Simulation summary

PbTeO3 [P41], Pb_Te by DFT-HSE06 (remark: further charges may be stable) -> transition level ε(2+/0) measured from the VBM 0.64 eV, transition level ε(2+/0) measured down from the CBM 3.18 eV, transition level ε(0/2−) measured from the VBM 1.49 eV, transition level ε(0/2−) measured down from the CBM 2.34 eV